Simulation summary

Crystal; Space group; Theory; Remark; Result
Sc3CrC3; Cmcm; r²SCAN; -; "E_above_hull 20 meV/atom; cohesive energy 6.01 eV atom⁻¹; DOS at the Fermi level 0.34 per eV per atom; unrenormalised electronic heat capacity coefficient 5.60 mJ/(mol K²); ρ_calc 3.95 g/cm^3"
tetragonal MgRhGa; I4mm; r²SCAN; -; "E_above_hull 67 meV/atom; cohesive energy 3.87 eV atom⁻¹; DOS at the Fermi level 0.41 per eV per atom; unrenormalised electronic heat capacity coefficient 2.91 mJ/(mol K²); ρ_calc 7.13 g/cm^3"
tetragonal ScAgIn₂; P4/mmm; r²SCAN; -; "E_above_hull 29 meV/atom; cohesive energy 3.28 eV atom⁻¹; DOS at the Fermi level 0.56 per eV per atom; unrenormalised electronic heat capacity coefficient 5.32 mJ/(mol K²); ρ_calc 7.56 g/cm^3"
tetragonal Y₃Rh₂; P4/mbm; r²SCAN; -; "E_above_hull 50 meV/atom; cohesive energy 5.36 eV atom⁻¹; DOS at the Fermi level 0.58 per eV per atom; unrenormalised electronic heat capacity coefficient 6.90 mJ/(mol K²); ρ_calc 6.88 g/cm^3"
cubic TaFe₄Cu; F-43m; r²SCAN; -; "E_above_hull 128 meV/atom; cohesive energy 5.00 eV atom⁻¹; DOS at the Fermi level 1.17 per eV per atom; unrenormalised electronic heat capacity coefficient 16.56 mJ/(mol K²); ρ_calc 10.34 g/cm^3; heat of formation with spin-orbit effects included 0.084 eV atom⁻¹"
rhombohedral Ca₄PdPt₂Ag; R-3m; r²SCAN; -; "E_above_hull 28 meV/atom; cohesive energy 4.07 eV atom⁻¹; DOS at the Fermi level 0.26 per eV per atom; unrenormalised electronic heat capacity coefficient 4.88 mJ/(mol K²); ρ_calc 7.28 g/cm^3; heat of formation with spin-orbit effects included -0.705 eV atom⁻¹"
monoclinic AgAu₇In₂Bi₂; C2/m; r²SCAN; -; "E_above_hull 84 meV/atom; cohesive energy 3.05 eV atom⁻¹; DOS at the Fermi level 0.38 per eV per atom; unrenormalised electronic heat capacity coefficient 10.8 mJ/(mol K²); ρ_calc 13.33 g/cm^3; heat of formation with spin-orbit effects included -0.033 eV atom⁻¹"
tetragonal TaFePd₆; P4/mmm; r²SCAN; -; "E_above_hull 0.0 meV/atom; cohesive energy 5.00 eV atom⁻¹; DOS at the Fermi level 0.35 per eV per atom; unrenormalised electronic heat capacity coefficient 6.64 mJ/(mol K²); ρ_calc 12.28 g/cm^3; heat of formation with spin-orbit effects included -0.346 eV atom⁻¹"
tetragonal SmIrSi₃; I4mm; r²SCAN; 4f levels left out; "E_above_hull 0.0 meV/atom; DOS at the Fermi level 0.26 per eV per atom; unrenormalised electronic heat capacity coefficient 3.10 mJ/(mol K²); ρ_calc 8.15 g/cm^3; heat of formation with spin-orbit effects included -0.852 eV atom⁻¹"
orthorhombic Hf₂Co₂Zn; Immm; r²SCAN; -; "E_above_hull 60 meV/atom; cohesive energy 5.02 eV atom⁻¹; DOS at the Fermi level 0.49 per eV per atom; unrenormalised electronic heat capacity coefficient 5.75 mJ/(mol K²); ρ_calc 11.63 g/cm^3; heat of formation with spin-orbit effects included -0.294 eV atom⁻¹"
monoclinic Pd₈Bi₂Se; C2/m; r²SCAN; -; "E_above_hull 58 meV/atom; cohesive energy 3.82 eV atom⁻¹; DOS at the Fermi level 0.40 per eV per atom; unrenormalised electronic heat capacity coefficient 10.4 mJ/(mol K²); ρ_calc 11.78 g/cm^3; heat of formation with spin-orbit effects included -0.158 eV atom⁻¹"
Cs2NaHgF6; Fm-3m; r²SCAN; -; "E_above_hull 0.0 meV/atom; cohesive energy 3.18 eV atom⁻¹; DOS at the Fermi level 0.64 per eV per atom; unrenormalised electronic heat capacity coefficient 15.0 mJ/(mol K²); ρ_calc 5.55 g/cm^3; heat of formation with spin-orbit effects included -2.367 eV atom⁻¹"
cubic Zr₄Os₂C; Fd-3m; r²SCAN; -; "E_above_hull 97 meV/atom; cohesive energy 7.24 eV atom⁻¹; DOS at the Fermi level 0.58 per eV per atom; unrenormalised electronic heat capacity coefficient 9.59 mJ/(mol K²); ρ_calc 10.4 g/cm^3; heat of formation with spin-orbit effects included -0.580 eV atom⁻¹"
SrSn2Bi; P4/mmm; r2SCAN+rVV10; -; "E_above_hull 78 meV/atom; cohesive energy 3.29 eV atom⁻¹; DOS at the Fermi level 0.63 per eV per atom; unrenormalised electronic heat capacity coefficient 5.96 mJ/(mol K²); ρ_calc 7.55 g/cm^3; heat of formation with spin-orbit effects included -0.440 eV atom⁻¹"
rhombohedral Mg₃TiTa₃N₈; R-3m; r²SCAN; -; "E_above_hull 90 meV/atom; cohesive energy 6.10 eV atom⁻¹; DOS at the Fermi level 0.17 per eV per atom; unrenormalised electronic heat capacity coefficient 6.0 mJ/(mol K²); ρ_calc 7.88 g/cm^3; heat of formation with spin-orbit effects included -1.301 eV atom⁻¹"
tetragonal La₂Cu₃AuSn₄; P-4m2; r²SCAN; -; "E_above_hull 5 meV/atom; cohesive energy 4.14 eV atom⁻¹; DOS at the Fermi level 0.37 per eV per atom; unrenormalised electronic heat capacity coefficient 8.6 mJ/(mol K²); ρ_calc 8.54 g/cm^3; heat of formation with spin-orbit effects included -0.542 eV atom⁻¹"